Computed values

| formula | space group | system | method | S (900 K, doping 1e+18 cm⁻³) [uV/K] | S (900 K, doping 1e+19 cm⁻³) [uV/K] | S (900 K, doping 1e+20 cm⁻³) [uV/K] |
|---|---|---|---|---|---|---|
| RbOH | Cmc2_1 | mobile electrons | r²SCAN + spin-orbit coupling | -523 | -326 | -146 |